[SevenNet-l3i5 (machine-learned potential)] YInCO (#186) (remark: without LO-TO splitting): highest-frequency Γ mode without LO–TO splitting = 455 cm-1
[r2SCAN+rVV10] Eu3PbN (#221): interband ε2 at 3 eV = 11, interband ε2 at 5 eV = 6.4
[LDA] WNbS2Se2 (Cm): theoretical E_gap = 0.00 eV
[PBEsol on HSE06 bands + spin-orbit coupling] InAlN2 (#26), mobile holes (h⁺): multivalley density of states effective mass (300 K) = 1.9 m0, effective density of states (300 K) = 6.6 ×10¹⁹ per cm³, modeled Seebeck coefficient at a carrier concentration of 1 × 10¹⁸ cm⁻³ and 300 K = 530 uV/K, PF_max (model, 300 K) = 13 μW/(cm K²), optical dielectric constant = 5.20, static relative permittivity = 9.9
[r2SCAN+rVV10 with HSE06 band edges] hexagonal WS2(0001) covered by trigonal B2O3(01-11): valence band offset Ev(B2O3) − Ev(WS2) = -4.31 eV, conduction band offset Ec(B2O3) − Ec(WS2) = 2.70 eV
[r2SCAN+U] CaFeAs2O7 (#14): theoretical E_gap = 2.12 eV
[r2SCAN+rVV10] K2TiS3 (#15): electron density-of-states effective mass = 2.5 m0, effective density of states in the conduction band at 300 K = 9.8e+19 per cm³, E_CB2 − E_CB1 = 0.74 eV, effective hole mass = 0.87 m0, hole density-of-states effective mass = 2.4 m0, NV (300 K) = 9.4e+19 per cm³
[MACE-MPA-0 (machine-learned potential)] LaTeSe2O (#129): cell volume per atom = 24.1 Å^3/atom
[spin-polarised G₀W₀@HSE06 (with PBEsol+U's spin-orbit coupling added)] alpha-MnO2: CBM spin splitting (G0W0+SOC, HSE06 starting point) = 0.00 eV, HSE06+G0W0 band gap with spin-orbit coupling = 3.22 eV, HSE06+G0W0+SOC energy of the lowest empty d level relative to the conduction band minimum = 0.00 eV
[r2SCAN with HSE06 band edges] LuTaO4 (I41/a), interstitial H: (1+/1-) charge transition level above the VBM = 4.02 eV, (1+/1-) charge transition level below the CBM = 1.99 eV
[r2SCAN] SrSnS2 (0001) (#166) (remark: may be polar): E_surf = 1.73 J/m^2
[r2SCAN+U] FeRh2O4 (#141): shear modulus = 52 GPa, Young's modulus = 143 GPa